Calculated properties

- Pt2Cm2O7 in #227: r2SCAN Cm-site μ_spin magnitude (incl. SO coupling) 6.09 μ_B
- CsCl-type NaH: HSE06 calculated Eg (direct) 5.81 eV
- AlB2P2Sb in #156: PET-MAD-S 1.6 (machine-learned potential) lowest ω_opt(Γ) (< 0 if imaginary) 97.59 cm⁻¹, orientation-averaged phonon thermal conductivity at 300 K 58.35 W/(m·K), κL (⊥ c, 300 K) 66.47 W/(m·K), κL,c(300 K) 42.09 W/(m·K), isotopically pure lattice thermal conductivity κ_pure at 300 K, averaged over x, y and z 60.71 W/(m·K)
- La5Pt2Au2 in #64: r2SCAN mean Bader effective charge QB of La 1.39 e, mean Bader effective charge QB of Pt -1.85 e, mean Bader effective charge QB of Au -1.64 e
- Sc3MgPt4 in P4/mmm: r2SCAN calculated VBM–CBM gap 0.00 eV
- Sc2Mn3Fe in #194: r2SCAN density of states within about 0.4 eV of the Fermi energy 0.984 states/eV per atom, spin polarization near the Fermi level -14.00 %, highest spin magnetic moment among all atomic sites 2.331 μ_B
- Ba2PaO3N in #71: HSE06 calculated VBM–CBM gap 2.94 eV
- CuAu5Sn4(110) slab in #79, 11.8 Å film: r2SCAN+SOC electron work function 4.39 eV
- Pb4CdS3Se2 in #139, -2.4% uniaxial strain along [001]: r2SCAN strain energy per atom 5.823 meV per atom, uniaxial stress (tension positive) -3.010 GPa
- MoNS in R-3m, orbitals: Mo N S: r2SCAN+rVV10 calculated minimum vertical gap of the isolated monolayer minus its band gap 0.05 eV, monolayer ionization potential 5.78 eV, vacuum level offset ΔE_vac between the two sides of an isolated layer 0.00 eV, calculated ΔEg (free-standing 1L − bulk) 0.16 eV, 2D magnetization M2D of a freestanding layer 0 μB per nm²
- MnHf5N6 in #12: r2SCAN g(EF) 0.26 per eV per atom
- MgPTe3 in #12: HSE06 with spin–orbit coupling 900 K thermoelectric power (TEP) without doping -275 μV K⁻¹
- Ca4O3(OH)2 in #164: r2SCAN+rVV10 cell volume per atom 12.1 Å³ per atom
- SrCuMn2Se4 in #63: r2SCAN mean Bader effective charge QB of Sr 1.50 e, mean Bader effective charge QB of Cu 0.38 e, mean Bader effective charge QB of Mn 1.21 e, mean Bader effective charge QB of Se -1.08 e
- Au6InO8Cl in #225: r2SCAN indium electric field gradient (Vzz) 0.00 ×10²¹ V/m², oxygen electric field gradient (Vzz) -9.19 ×10²¹ V/m², oxygen electric field gradient (EFG) asymmetry parameter 0.00, magnitude of the O quadrupole coupling constant 5.69 MHz, highest nuclear quadrupole resonance frequency of oxygen 1.71 MHz, chlorine electric field gradient (Vzz) 0.00 ×10²¹ V/m²
- CsKSb in #62, temperature: 300: r2SCAN+rVV10 lattice thermal conductivity along the c axis at 300 K (BTE, r2SCAN) 0.35 W/(m·K)
- Co4PdPt3 in #12: r2SCAN magnetic polarization J 1.03 T, spin polarisation P(EF) -56 %
- ScPtGe in #186: r2SCAN minimum platinum–germanium bond distance d_min 2.53 angstrom, minimum scandium–platinum bond distance d_min 2.80 angstrom
- C10H8Dy2N4O14S in #15: r2SCAN+rVV10 (remark: 4f levels left out) depth of the monolayer conduction band minimum below the vacuum level 2.35 eV, overall nucleus-to-nucleus thickness of the 2D sheet 10.96 angstrom, bulk interlayer spacing 9.90 angstrom, min. interlayer contact length 1.70 angstrom
- RbK4Np3O12 in #139: r2SCAN+U ⟨V_Bader⟩(Rb) 21.1 Å^3, ⟨V_Bader⟩(K) 20.0 Å^3, ⟨V_Bader⟩(Np) 14.0 Å^3, ⟨V_Bader⟩(O) 16.2 Å^3
- β-Ge3N4, at 5 GPa: r2SCAN relative volume change -2.372 %
- Nb12IrPt3 in #47: r2SCAN C_abs/V of a small sphere in water (400–700 nm) 9.4 μm²/μm³, C_abs/V of a small sphere in water (700–1350 nm) 2.9 μm²/μm³
- MgZrO3 in R-3: HSE06 calculated Eg (direct) 6.24 eV
- amorphous Fe50B26Co24 alloy: r2SCAN (remark: a learned potential made the glass) specific mass 7.54 g/cm³